YPtAl11 (#12)
functional: r²SCAN
unscreened plasma frequency: 5.88 eV
v_F,rms: 7.21 ×10⁵ m/s
ρ_0λ product: 11.0 ×10⁻¹⁶ Ω m²
smallest intraband plasma frequency: 4.83 eV
largest intraband plasma frequency: 6.82 eV
resistivity–mean free path product along the best axis: 8.51 ×10⁻¹⁶ Ω m²

Ca8Al2Si (#71)
functional: r²SCAN
unscreened plasma frequency: 1.70 eV
v_F,rms: 3.19 ×10⁵ m/s
ρ_0λ product: 57.3 ×10⁻¹⁶ Ω m²
smallest intraband plasma frequency: 1.39 eV
largest intraband plasma frequency: 1.90 eV
resistivity–mean free path product along the best axis: 45.8 ×10⁻¹⁶ Ω m²

Ba4SiTeI2 (#10)
functional: r²SCAN+rVV10
unscreened plasma frequency: 0.20 eV
v_F,rms: 1.67 ×10⁵ m/s
smallest intraband plasma frequency: 0.10 eV
largest intraband plasma frequency: 0.27 eV

Y8Pd2Ag (#12)
functional: r²SCAN
unscreened plasma frequency: 2.23 eV
v_F,rms: 2.31 ×10⁵ m/s
ρ_0λ product: 24.1 ×10⁻¹⁶ Ω m²
smallest intraband plasma frequency: 1.83 eV
largest intraband plasma frequency: 2.64 eV
resistivity–mean free path product along the best axis: 17.5 ×10⁻¹⁶ Ω m²

Li2Eu5O8 (#12)
functional: r²SCAN
unscreened plasma frequency: 0.36 eV
v_F,rms: 0.23 ×10⁵ m/s
ρ_0λ product: 96.5 ×10⁻¹⁶ Ω m²
smallest intraband plasma frequency: 0.25 eV
largest intraband plasma frequency: 0.48 eV
resistivity–mean free path product along the best axis: 57.0 ×10⁻¹⁶ Ω m²

Ca2Pd2In (#15)
functional: r²SCAN
unscreened plasma frequency: 2.87 eV
v_F,rms: 4.99 ×10⁵ m/s
ρ_0λ product: 33.5 ×10⁻¹⁶ Ω m²
smallest intraband plasma frequency: 2.45 eV
largest intraband plasma frequency: 3.51 eV
resistivity–mean free path product along the best axis: 25.1 ×10⁻¹⁶ Ω m²

V3WRu2 (#123)
functional: r²SCAN
unscreened plasma frequency: 4.00 eV
v_F,rms: 3.42 ×10⁵ m/s
ρ_0λ product: 12.0 ×10⁻¹⁶ Ω m²
smallest intraband plasma frequency: 3.47 eV
largest intraband plasma frequency: 4.24 eV
resistivity–mean free path product along the best axis: 10.5 ×10⁻¹⁶ Ω m²

MgBi2 (#12)
functional: r²SCAN+rVV10
unscreened plasma frequency: 5.69 eV
v_F,rms: 9.37 ×10⁵ m/s
ρ_0λ product: 15.7 ×10⁻¹⁶ Ω m²
smallest intraband plasma frequency: 2.94 eV
largest intraband plasma frequency: 8.00 eV
resistivity–mean free path product along the best axis: 9.04 ×10⁻¹⁶ Ω m²